KCuMn2O6 (P-31m, no. 162) | r²SCAN+U (remark: the magnetic order is undecided) | magnetic moment 4.0 μB/formula unit
sodium perchlorate (P-43m, no. 215) | DFT-HSE06 | magnetic moment 0.00 μB/formula unit
V3O6(AsO4) (P-4m2, no. 115) | r²SCAN+U | magnetic moment 0.00 μB/formula unit
AgRh (P4/mmm) | DFT-PBEsol (remark: another spin order may be lower) | magnetic moment 0.61 μB/formula unit
DyGaO3 (Pnma) | DFT-r2SCAN (remark: 4f moments left out) | magnetic moment 0.00 μB/formula unit
LaRhB (P4/nmm, no. 129) | DFT-r2SCAN (remark: the magnetic order is undecided) | magnetic moment 0.55 μB/formula unit
Gd15Cu16ScO48 (R3, no. 146) | DFT-HSE06 (remark: the magnetic order is undecided) | magnetic moment 7.00 μB/formula unit
Rb2NaMnO4 (P21/m, no. 11) | DFT-HSE06 | magnetic moment 2.0 μB/formula unit
Sr2TiRuO6 (I4/m, no. 87) | DFT-PBE | magnetic moment 2.0 μB/formula unit
HgSn2As2 (P-3m1, no. 164) | r²SCAN+rVV10 | magnetic moment 0.00 μB/formula unit
Ti2V4H13 (Amm2, no. 38) | DFT-r2SCAN | magnetic moment 0.00 μB/formula unit
HgZn2PdO4 (P2/m, no. 10) | DFT-r2SCAN | magnetic moment 0.00 μB/formula unit